Calculated properties

DFT-PBEsol gives TaW6Ti (P4/mmm) a cell volume V (8 atoms) of 126.3 Å³.
DFT-r2SCAN predicts that lithium barium aluminum antimonide (LiBaAlSb2) (P3m1, No. 156) has a cell volume V (5 atoms) of 151.0 Å³.
DFT-r2SCAN predicts that indium aluminum telluride (InAlTe2) (R-3m, No. 166) has a cell volume V (hexagonal axes, 12 atoms) of 345.2 Å³.
Stillinger-Weber (force field) gives Hg2Zn3S4Se (Imm2) a cell volume V of 448.0 Å³ and a number of atoms in the cell of 20.